RbRhH4 (rubidium rhodium hydride) [P-1] by r2SCAN meta-GGA → electron density of states mass 1.9 m_e, effective density of conduction states at 300 K 6.4e+19 per cm³, distance to the next conduction band 0.82 eV, hole mass 1.7 m_e, hole density of states mass 9.3 m_e, effective density of valence states at 300 K 7.2e+20 per cm³
Ag2NiCr2S6 (silver nickel chromium sulfide) [C2/m] by r2SCAN meta-GGA → electron density of states mass 3.0 m_e, effective density of conduction states at 300 K 1.3e+20 per cm³, distance to the next conduction band of its spin 0.02 eV, hole mass 1.5 m_e, hole density of states mass 1.8 m_e, effective density of valence states at 300 K 5.9e+19 per cm³
MnV3P4O16 [Pm] by r2SCAN+U → electron density of states mass 4.7 m_e, effective density of conduction states at 300 K 2.6e+20 per cm³, distance to the next conduction band of its spin 0.43 eV, distance to the conduction bottom of the other spin 1.51 eV, hole mass 5.1 m_e, hole density of states mass 4.2 m_e
Rb3Ce2NpS6 [C2/m] by r2SCAN+rVV10 → electron density of states mass 0.96 m_e, effective density of conduction states at 300 K 2.4e+19 per cm³, distance to the next conduction band of its spin 0.15 eV, distance to the conduction bottom of the other spin 0.26 eV, hole density of states mass 16 m_e, effective density of valence states at 300 K 1.6e+21 per cm³
Tl2SrP2O6 [C2/m] by r2SCAN meta-GGA → electron density of states mass 0.82 m_e, effective density of conduction states at 300 K 1.9e+19 per cm³, distance to the next conduction band 0.59 eV, hole mass 1.4 m_e, hole density of states mass 1.6 m_e, effective density of valence states at 300 K 5.1e+19 per cm³
KCaMnCl5 (potassium calcium manganese chloride) [C2/c] by r2SCAN+U+rVV10 → electron density of states mass 0.62 m_e, effective density of conduction states at 300 K 1.2e+19 per cm³, distance to the next conduction band of its spin 0.02 eV, distance to the conduction bottom of the other spin 0.09 eV, hole mass 3.0 m_e, hole density of states mass 1.7 m_e
Fr2SeI4 [I4/mmm] by r2SCAN+rVV10 → electron density of states mass 3.0 m_e, effective density of conduction states at 300 K 1.3e+20 per cm³, distance to the next conduction band 0.78 eV, hole mass 6.7 m_e, hole density of states mass 10 m_e, effective density of valence states at 300 K 8e+20 per cm³
Na2UTiN4 [P2/m] by r2SCAN meta-GGA → electron density of states mass 1.8 m_e, effective density of conduction states at 300 K 6.2e+19 per cm³, distance to the next conduction band 0.60 eV, hole mass 1.1 m_e, hole density of states mass 1.4 m_e, effective density of valence states at 300 K 4e+19 per cm³